According to r²SCAN, the amorphous La₀.₉Si₀.₁O₁.₅₅/GaAs insulator-semiconductor interface (remark: a learned potential made the glass; this method failed its lab check) has an insulator density of 5.859 g/cm³ and an insulator's optical permittivity of 4.003.
According to r²SCAN, the amorphous Hf₂Pr₂O₇/GaN insulator-semiconductor interface (remark: a learned potential made the glass) has an insulator density of 7.497 g/cm³ and an insulator's optical permittivity of 4.016.
At the r²SCAN level, the amorphous Hf₀.₉Mg₀.₁O₁.₃₈N₀.₃₅/SiGe insulator-semiconductor interface (remark: a learned potential made the glass; this method failed its lab check) shows an insulator density of 8.990 g/cm³ and an insulator's optical permittivity of 4.645.
According to r²SCAN, amorphous Be0.9La0.1O1.05 on GaN (remark: a learned potential made the glass) has an insulator density of 3.215 g/cm³ and an insulator's optical permittivity of 2.935.
According to r²SCAN, the amorphous CaMgO₂/1L MoS₂ insulator-semiconductor interface (remark: a learned potential made the glass; this method failed its lab check) has an insulator density of 2.830 g/cm³ and an insulator's optical permittivity of 3.084.